DFT results

We ran r2SCAN+rVV10 on amorphous Ga83Zr17 oxide (remark: a learned potential made the glass) and found that its harmonic cV at 100 K is 0.198 J g⁻¹ K⁻¹, its harmonic cV at 150 K is 0.300 J g⁻¹ K⁻¹, its harmonic cV at 200 K is 0.380 J g⁻¹ K⁻¹, its harmonic cV at 250 K is 0.441 J g⁻¹ K⁻¹, its harmonic cV at 300 K is 0.486 J g⁻¹ K⁻¹ and its harmonic cV at 400 K is 0.544 J g⁻¹ K⁻¹. When melt-quenched amorphous germanium-antimony-selenium (29 at.% Ge, 20 at.% Sb and 51 at.% Se) is calculated with r2SCAN+rVV10 (remark: a learned potential made the glass), the harmonic cV at 500 K is 0.286 J g⁻¹ K⁻¹ and the harmonic cV at 600 K is 0.288 J g⁻¹ K⁻¹. When amorphous Si58Al32P10 oxide is calculated with r2SCAN+rVV10 (remark: a learned potential made the glass), the harmonic cV at 100 K is 0.261 J g⁻¹ K⁻¹, the harmonic cV at 150 K is 0.416 J g⁻¹ K⁻¹, the harmonic cV at 200 K is 0.547 J g⁻¹ K⁻¹, the harmonic cV at 250 K is 0.657 J g⁻¹ K⁻¹, the harmonic cV at 300 K is 0.748 J g⁻¹ K⁻¹ and the harmonic cV at 400 K is 0.886 J g⁻¹ K⁻¹. When melt-quenched amorphous Si20.8Al11.8B3.2O64.2 is calculated with r2SCAN+rVV10 (remark: a learned potential made the glass), the harmonic cV at 500 K is 1.00 J g⁻¹ K⁻¹ and the harmonic cV at 600 K is 1.07 J g⁻¹ K⁻¹.